Simulation summary

- Al3Ga2N4As (R3m): HSE12s cell volume (hexagonal axes, 30 atoms) 397.2 Å³
- C₁₆H₁₆Ag₂F₆N₂O₆S₄ (P-1): r2SCAN+rVV10 unit cell volume 568.4 Å³, number of formula units Z 1, volume per atom 10.93 Å³
- Sc₃Zr₂N₅ (Immm): r2SCAN meta-GGA cell volume V (20 atoms) 232.4 Å³, volume per atom 11.62 Å³
- RuNiMgGa (F-43m): PET-OMat-S (machine-learned potential) cell volume V (16 atoms) 218.3 Å³
- RbMnBi (P4/nmm): CHGNet 0.3.0 (machine-learned potential) unit cell volume (Z = 2) 218.2 Å³, volume per atom 36.36 Å³
- AuCu4 (I4/m): DFT (PBEsol) unit-cell volume 125.4 Å³, number of atoms in the cell 10
- CrPAs (C2/m): DFT (PBEsol) unit cell volume (Z = 4) 160.6 Å³
- Mn₃O₄ (I4₁/a): DFT (PBE) volume of the conventional unit cell 310.8 Å³, number of atoms in the cell 28
- ThCo₂B₆ (Immm): r2SCAN meta-GGA unit-cell volume (18 atoms) 165.1 Å³, volume per atom 9.170 Å³
- SrCaZnN₂ (Cmcm): DFT (PBEsol) unit cell volume 344.9 Å³, number of formula units Z 4, volume per atom 17.25 Å³
- tetragonal PbTiO₃: DFT-LDA unit cell volume (5 atoms) 59.94 Å³, volume per atom 11.99 Å³
- InAg₂Bi (Pmmn): r2SCAN meta-GGA unit cell volume (Z = 2) 190.2 Å³, volume per atom 23.78 Å³